| compound | symmetry | system | functional | remark | result |
|---|---|---|---|---|---|
| Ba2GeO2S2 | P21/m | - | r2SCAN meta-GGA | - | n-type DOS effective mass 0.69 m0; effective conduction band density of states (300 K) 1.4e+19 cm^-3; energy of the next conduction band above the lowest one 0.53 eV; effective mass (holes) 1.4 m0; m*_DOS,h 3.6 m0; effective valence band density of states (300 K) 1.7e+20 cm^-3 |
| MgZnZrO4 | #74 | - | r2SCAN meta-GGA | - | volume per atom 11.7 Å³/atom |
| Im-3m Na(100) on Pm-3m BaZrO3(100) | - | - | r2SCAN+rVV10 | this method failed a lab check: work of separation | work of interfacial separation 0.835 J m⁻² |
| CsCl2 | I4/mmm | -0.5% uniaxial strain along [100] | r2SCAN meta-GGA | - | lowest ω_opt(Γ) (< 0 if imaginary) 20.89 1/cm; mean clamped-ion dielectric constant 2.972; long-wavelength index of refraction (isotropic average) 1.724 |
| ZrS3 on TeO2 | - | - | r2SCAN+rVV10 | - | binding energy per unit area 15.4 meV Å⁻²; vdW gap width 3.09 Å; interfacial dipole -0.0130 eV |
| HgZn3Te4 | Pmn21 | (120) surface | the study of adsorption in HSE06+D4 (starting from r2SCAN+rVV10's structures) | - | energy of adsorption of CO from the D4-corrected HSE06 hybrid functional -0.31 eV |
| Sb8Se3S9 | P-1 | interstitial S, in the growth that favours it most | r2SCAN+rVV10 with HSE06 band edges | further charges may be stable | defect formation energy ΔHD,q (q = +4, EF = EV) -0.84 eV; defect formation energy ΔHD,q (q = +3, EF = EV) -0.38 eV; defect formation energy ΔHD,q (q = 0, EF = EV) 0.84 eV; defect formation energy ΔHD,q (q = -1, EF = EV) 2.73 eV |
| ScZr4S8 | #166 | - | r2SCAN meta-GGA | - | magnetic moment 0.00 μB per atom |
| La2AgCd3 | #187 | at 1.5 GPa | GGA-PBEsol | - | lowest ω_opt(Γ) (< 0 if imaginary) 59.83 1/cm |
| ScSb(100)/NdSe2(100) interface | - | - | r2SCAN+rVV10 | - | minimum atom–atom distance between film and substrate 2.69 Å; interfacial dipole -0.61 eV |
| junction between MgTe and CdTe, strained to CdTe (110) | - | - | HSE06+SOC | - | conduction band offset of CdTe with respect to MgTe -0.955 eV; valence band offset of MgTe with respect to CdTe -0.670 eV; computed band gap Eg of MgTe 2.891 eV; computed band gap Eg of CdTe 1.266 eV |
| FrNaCdS2 | #119 | - | r2SCAN+rVV10 | - | energy above hull (E_hull) 0.0 meV per atom; mass per unit volume 5.02 g/cm³; formation energy E_f calculated with spin–orbit coupling (SOC) -1.146 eV per atom |
| non-crystalline AsTeSe (atomic ratio As:Te:Se = 30:20:50) | - | - | r2SCAN+rVV10 | a learned potential made the glass | harmonic vibrational heat capacity per unit mass at 100 K 0.210 J/(g K); harmonic vibrational heat capacity per unit mass at 150 K 0.244 J/(g K); harmonic vibrational heat capacity per unit mass at 200 K 0.260 J/(g K); harmonic vibrational heat capacity per unit mass at 250 K 0.268 J/(g K); harmonic vibrational heat capacity per unit mass at room temperature 0.273 J/(g K); harmonic vibrational heat capacity per unit mass at 400 K 0.278 J/(g K) |
| RbScS2 | #166 | - | r2SCAN meta-GGA | - | hole eff. mass (ab plane) 0.54 m0; hole effective mass along the c axis 5.7 m0 |
| HfZrO4 | #119 | (001) biaxial strain, ε = +0.75% | HSE06+BSE | - | binding energy of the first direct exciton 0.579 eV; E_opt (first bright exciton) 5.280 eV; refractive index at 589 nm including excitonic effects 2.116 |
| TaS4 | C2/c | at 600 K | r2SCAN+rVV10 | - | median speed of heat-carrying phonons along the lowest-κ direction 1.0 km/s; median τ of heat-carrying phonons along the direction of lowest κ 11 ps |